Calculated properties

r2SCAN predicts that GdPd2Ge2 (I4/mmm) has an unscreened free-electron (Drude) plasma energy of 4.85 eV, a lowest principal unscreened plasma frequency of 3.89 eV, an energy of the lowest-lying plasmon of 15.42 eV, a −ε1/ε2 at 633 nm of 0.41, a solar-weighted absorptance of an optically thick sample of 42 % and a light transmittance τv of a 10 nm layer of 44 %. r2SCAN predicts that monoclinic CaBi2O4 (C2/m) (at 300 K) has a κ_lat (a axis) of 2.5 W/mK, a κ_lat (b axis) of 5.9 W/mK and a κL along c of 2.8 W/mK. r2SCAN predicts that a (110) slab of cubic LiCaBi (F-43m) has a surface energy per unit area of 0.5 J/m2. r2SCAN gives InGa2N3 (Cc) (at 600 K) a lattice component of thermal conductivity (κl) of 27 W/mK, a κL (isotopically pure) of 28 W/mK, a lattice thermal conductivity including grain-boundary scattering (100 nm grains) of 14 W/mK, a phonon thermal diffusivity of 9.2 mm²/s, an isochoric volumetric heat capacity of 3.00 MJ/(m³ K) and a heat-capacity-weighted mean anharmonic linewidth relative to frequency (%) of 0.63. PBEsol predicts that triclinic In2PbICl5 (P1) has a G_VRH of 5.00 GPa, an E_VRH of 12.84 GPa, a maximum zone-centre vibrational frequency of the computational cell of 256.9 cm^-1, a ΔH_mix relative to In2PbI6 (R3) and In2PbCl6 (R3) of 11.13 meV/atom, a νH of 0.283 and a longitudinal sound velocity vl (polycrystalline) of 1.912 km/s. r2SCAN gives orthorhombic La3Ni2Si3 (Cmcm) a zz component of the Ni electric-field-gradient tensor in its principal axis system of 6.87 ×10²¹ V/m², an asymmetry parameter η of the Ni EFG tensor of 0.03, an absolute value of the nuclear quadrupole coupling constant of nickel of 26.9 MHz and a highest Ni NQR frequency of 13.5 MHz. rVV10 predicts that orthorhombic RuPd3Ir2Si3 (Amm2) (on the lattice of RuPd3Ni2Si3) has a DOS within ~0.2 eV of EF of 0.525 states/eV per atom. r2SCAN gives GdBiV2O8 (I-4m2) a spin splitting between the valence band edges of 0.01 eV and an onset of opposite-spin states above the bottom of the conduction band of 0.08 eV. PBEsol predicts that tetragonal TiRhCoCd (I-4m2) (on the lattice of TiRhCoIn) has a DOS within ~0.4 eV of EF of 0.498 states/eV per atom. r2SCAN gives SrRuO4 (I41/a) an electron occupation of the 4d subshell per ruthenium atom of 5.4, a barycentre of the filled part of the Ru 4d band referenced to the valence band edge Ev of -5.85 eV, an electron occupation of the 2p subshell per oxygen atom of 4.8 and a barycentre of the filled part of the O 2p band referenced to the valence band edge Ev of -3.92 eV. HSE06 predicts that trigonal BaCa2O3 (P-3m1) has a calculated E_gap of 3.9 eV. r2SCAN gives orthorhombic TaIrPd2 (Amm2) an unscreened free-electron (Drude) plasma energy of 2.75 eV, a lowest principal unscreened plasma frequency of 2.10 eV, a solar-weighted absorptance of an optically thick sample of 43 %, a light transmittance τv of a 10 nm layer of 12 %, a hyperbolic window width of 0.00 eV and a ⟨ε2^inter⟩ (800–2500 nm) of 32.